DFT-r2SCAN predicts that tetragonal Ca2GeB2O7 [P-421m, tetragonal] (temperature: 600 K) has an a-axis phonon thermal conductivity κ_ph of 4.0 W/m-K, a b-direction phonon thermal conductivity k_ph of 4.0 W/m-K and a lattice thermal conductivity κ_l in the c direction of 3.1 W/m-K.
r²SCAN+rVV10 gives monoclinic ordered SrSe0.25S0.75 [C2/m, monoclinic] (temperature: 600 K) a κ_lat of 3.6 W/m-K, a lattice thermal conductivity κ_pure of isotopically pure material of 3.6 W/m-K, a lattice thermal conductivity at a grain size of 100 nm of 2.6 W/m-K, a lattice component of thermal diffusivity of 2.4 mm²/s, an isochoric heat capacity per unit volume of 1.46 MJ/(m³ K) and an anharmonic phonon linewidth as a percentage of phonon frequency (weighted by heat capacity) of 2.6.
r²SCAN+rVV10 gives MoTe2 [P21/m] (at 600 K) (remark: metallic, and in good metals electrons carry most of the heat; the lattice part leaves out scattering by electrons, so may be too high) a κ_lat of 3.8 W/m-K, a lattice thermal conductivity κ_pure of isotopically pure material of 3.8 W/m-K, a lattice thermal conductivity at a grain size of 100 nm of 2.7 W/m-K, a lattice component of thermal diffusivity of 2.4 mm²/s, an isochoric heat capacity per unit volume of 1.57 MJ/(m³ K) and an anharmonic phonon linewidth as a percentage of phonon frequency (weighted by heat capacity) of 2.1.
DFT-r2SCAN gives SrSc2O4 [Pnma] (at 300 K) a κ_lat of 7.2 W/m-K, a lattice thermal conductivity κ_pure of isotopically pure material of 7.2 W/m-K, a lattice thermal conductivity at a grain size of 100 nm of 5.1 W/m-K, a lattice component of thermal diffusivity of 2.7 mm²/s, an isochoric heat capacity per unit volume of 2.65 MJ/(m³ K) and an anharmonic phonon linewidth as a percentage of phonon frequency (weighted by heat capacity) of 1.8.
r²SCAN+U gives infinite-layer SrFeO2 [P4/mmm] (at 300 K) an a-axis phonon thermal conductivity κ_ph of 8.8 W/m-K, a b-direction phonon thermal conductivity k_ph of 8.8 W/m-K and a lattice thermal conductivity κ_l in the c direction of 4.9 W/m-K.
r²SCAN+U gives SrNi2V2O8 [I41cd] (at 300 K) an a-axis phonon thermal conductivity κ_ph of 1.8 W/m-K, a b-direction phonon thermal conductivity k_ph of 1.8 W/m-K and a lattice thermal conductivity κ_l in the c direction of 2.6 W/m-K.
DFT-r2SCAN predicts that FeGa2S4 [I-42m] (at 300 K) has an a-axis phonon thermal conductivity κ_ph of 17 W/m-K, a b-direction phonon thermal conductivity k_ph of 17 W/m-K and a lattice thermal conductivity κ_l in the c direction of 15 W/m-K.
r²SCAN+rVV10 predicts that InS [P63/mmc] (at 600 K) has a κ_lat of 4.3 W/m-K, a lattice thermal conductivity κ_pure of isotopically pure material of 4.3 W/m-K, a lattice thermal conductivity at a grain size of 100 nm of 2.9 W/m-K, a lattice component of thermal diffusivity of 2.8 mm²/s, an isochoric heat capacity per unit volume of 1.54 MJ/(m³ K) and an anharmonic phonon linewidth as a percentage of phonon frequency (weighted by heat capacity) of 1.9.
DFT-r2SCAN predicts that tetragonal GdPS4 [I41/acd, tetragonal] (temperature: 300 K) has a κ_lat of 1.8 W/m-K, a lattice thermal conductivity κ_pure of isotopically pure material of 1.8 W/m-K, a lattice thermal conductivity at a grain size of 100 nm of 1.1 W/m-K, a lattice component of thermal diffusivity of 1.2 mm²/s, an isochoric heat capacity per unit volume of 1.53 MJ/(m³ K) and an anharmonic phonon linewidth as a percentage of phonon frequency (weighted by heat capacity) of 2.8.
DFT-r2SCAN gives tetragonal Al2Ca3O6 [I4/mmm, tetragonal] (temperature: 600 K) an a-axis phonon thermal conductivity κ_ph of 4.8 W/m-K, a b-direction phonon thermal conductivity k_ph of 4.8 W/m-K and a lattice thermal conductivity κ_l in the c direction of 2.7 W/m-K.
r²SCAN+rVV10 predicts that hexagonal GeS [P63mc, hexagonal] (temperature: 600 K) has an a-axis phonon thermal conductivity κ_ph of 3.0 W/m-K, a b-direction phonon thermal conductivity k_ph of 3.0 W/m-K and a lattice thermal conductivity κ_l in the c direction of 0.69 W/m-K.
DFT-r2SCAN gives tetragonal Ca2SrF6 [I4/mmm, tetragonal] (temperature: 300 K) a κ_lat of 5.7 W/m-K, a lattice thermal conductivity κ_pure of isotopically pure material of 5.7 W/m-K, a lattice thermal conductivity at a grain size of 100 nm of 4.4 W/m-K, a lattice component of thermal diffusivity of 2.2 mm²/s, an isochoric heat capacity per unit volume of 2.56 MJ/(m³ K) and an anharmonic phonon linewidth as a percentage of phonon frequency (weighted by heat capacity) of 3.0.
r²SCAN+U predicts that monoclinic PdNiAg2O4 [P2/m, monoclinic] (temperature: 300 K) has a κ_lat of 23 W/m-K, a lattice thermal conductivity κ_pure of isotopically pure material of 24 W/m-K, a lattice thermal conductivity at a grain size of 100 nm of 13 W/m-K, a lattice component of thermal diffusivity of 8.7 mm²/s, an isochoric heat capacity per unit volume of 2.63 MJ/(m³ K) and an anharmonic phonon linewidth as a percentage of phonon frequency (weighted by heat capacity) of 0.88.
DFT-r2SCAN predicts that Ba2Cu2O5 [Pna21] (at 300 K) has a κ_lat of 2.4 W/m-K, a lattice thermal conductivity κ_pure of isotopically pure material of 2.4 W/m-K, a lattice thermal conductivity at a grain size of 100 nm of 1.7 W/m-K, a lattice component of thermal diffusivity of 1.2 mm²/s, an isochoric heat capacity per unit volume of 1.98 MJ/(m³ K) and an anharmonic phonon linewidth as a percentage of phonon frequency (weighted by heat capacity) of 2.2.
DFT-r2SCAN predicts that orthorhombic MgCu2F6 [Pnnm, orthorhombic] (temperature: 300 K) has a κ_lat of 4.5 W/m-K, a lattice thermal conductivity κ_pure of isotopically pure material of 4.6 W/m-K, a lattice thermal conductivity at a grain size of 100 nm of 3.5 W/m-K, a lattice component of thermal diffusivity of 1.5 mm²/s, an isochoric heat capacity per unit volume of 2.94 MJ/(m³ K) and an anharmonic phonon linewidth as a percentage of phonon frequency (weighted by heat capacity) of 3.1.
r²SCAN+rVV10 predicts that monoclinic TcK2I6 [P21/c, monoclinic] (temperature: 300 K) has an a-axis phonon thermal conductivity κ_ph of 0.27 W/m-K, a b-direction phonon thermal conductivity k_ph of 0.31 W/m-K and a lattice thermal conductivity κ_l in the c direction of 0.32 W/m-K.